Task: estimate the SevenNet-0 (machine-learned potential) result for rutile titania.
Answer: unit cell volume 64.21 Å³, number of atoms in the cell 6 and volume per atom 10.70 Å³

Q: What does PBE give for hexagonal TiNb3C2N2 (P-6m2)?
A: The volume of the unit cell is 85.80 Å³ and the number of atoms in the cell is 8.

Q: What does HISS give for monoclinic MgZn2V2O8 (C2/m)?
A: The volume of the unit cell (26 atoms) is 284.0 Å³.

Task: estimate the LDA result for half-Heusler LaPtBi (F-43m).
Answer: cell volume V 318.1 Å³ and number of formula units Z 4

Q: What does LDA give for trigonal potassium diiodoargentate (P-3m1)?
A: The cell volume (Z = 1) is 128.6 Å³.

Q: What does WC give for monoclinic ordered Ba0.5Sr0.5CO3 (Pm)?
A: The volume of the conventional unit cell is 144.1 Å³ and the number of atoms in the cell is 10.

Q: What does r2SCAN give for hexagonal SrSn5 (P6/mmm)?
A: The cell volume (Z = 1) is 172.3 Å³.

Task: estimate the r2SCAN+rVV10 result for orthorhombic Mg5Pd5Sb (Pmm2).
Answer: unit cell volume (Z = 1) 188.2 Å³ and volume per atom 17.11 Å³

Q: What does PW91 give for orthorhombic titanium orthosilicate (Cmmm)?
A: The volume of the unit cell (12 atoms) is 112.6 Å³ and the volume per atom is 9.386 Å³.

Task: estimate the N12 result for tetragonal CaZnAgSi2 (I-4m2).
Answer: unit cell volume (10 atoms) 175.2 Å³ and volume per atom 17.52 Å³

Task: estimate the PBEsol result for triclinic CuInSeS (P1).
Answer: volume of the unit cell 357.7 Å³ and number of atoms in the cell 16

Task: estimate the EAM (force field) result for Cu3Ni5 (I4/mmm).
Answer: unit cell volume (Z = 2) 179.7 Å³